Simulation summary

r²SCAN gives OsCa3LiO6 in R-3c a mean spins with what they induce (Os) of 2.89 μB.
r²SCAN gives the SnCa3H2(2 2 1) surface in Cmcm a surface ionization energy of 3.23 eV.
r2SCAN + spin-orbit coupling gives CrMnSr2N4 in Pmmn a magnetic anisotropy constant of 0.13 MJ/m³ and a magnetic anisotropy energy of 0.099 meV per magnetic atom.
r²SCAN gives La3O3Se in R-3 an electron density of states mass of 1.2 m_e, an effective density of conduction states at 300 K of 3.5e+19 per cm³, a distance to the next conduction band of 0.03 eV, a hole mass of 4.3 m_e, a hole density of states mass of 10 m_e and an effective density of valence states at 300 K of 8.1e+20 per cm³.
PBEsol predicts that SrScRu2Ge2 in P4mm has a lowest optical phonon at the zone centre (negative if imaginary) of 104.1 cm⁻¹, a resistivity from phonons at 300 K (in the basal plane) of 78.07 μΩ cm, a resistivity from phonons at 300 K (along c) of 72.40 μΩ cm, an electron-phonon coupling constant λ of 0.389 and an electrons' mean free path at 300 K of 3.377 nm.
N12 gives YRuCu in Imma (+1% biaxial strain in the (001) plane) a density of states within about 0.2 eV of the Fermi level of 0.679 states/eV per atom.
r²SCAN predicts that MoMnRhGe in F-43m has a site moments (Mo) of -1.07 μB, a site moments (Mn) of 3.28 μB and a site moments (Rh) of 0.11 μB.
r²SCAN predicts that ZrYN2 in R-3m has a calculated band gap of 0.00 eV.
r²SCAN gives Al- or Ga-site Si at the Al0.25Ga0.75As-on-GaAs(001) interface (1.56×10¹⁴ per cm²) an energy relative to the main interface site (in place of Ga, in the interior of Al0.25Ga0.75As) of 0.00 eV and an energy relative to the main interface site (in place of Al, in the interior of Al0.25Ga0.75As) of 0.01 eV.
r²SCAN gives WYO4 in Cmmm a density of 7.16 g/cm³, an energy above competing phases of 150 meV/atom and a cohesive energy of 6.78 eV/atom.
HSE12s+SOC gives NiPt2Ba in R-3m a volume of 23.0 Å³/atom.
r²SCAN gives an O–Y defect pair (O_F–Y_Ca) in CaF2 in Fm-3m (remark: the host may rearrange around O_F–Y_Ca(+2)) a transition level above valence band (+2/+1) of 0.44 eV.
r²SCAN gives GaPt3Mn in C2/c a quadrupole coupling size (Ga) of 10.8 MHz and a highest NQR line (Ga) of 6.03 MHz.
r2SCAN + spin-orbit coupling gives electrons in Rb2Bi2(SeO3)3F2 in Cm a Seebeck coefficient at 300 K (doping 1e+18 per cm³) of -494 μV/K, a Seebeck coefficient at 300 K (doping 1e+19 per cm³) of -301 μV/K, a Seebeck coefficient at 300 K (doping 1e+20 per cm³) of -142 μV/K and a Seebeck coefficient at 300 K (doping 1e+21 per cm³) of -58 μV/K.
r²SCAN predicts that SrCmAtO6 in P-31c has an electron effective mass of 0.88 m_e.
HSE06 predicts that TlK4Cl5 in I4/m has a calculated least direct gap of 5.00 eV, a calculated band gap with spin-orbit coupling of 4.48 eV and a calculated least direct gap with spin-orbit coupling of 4.48 eV.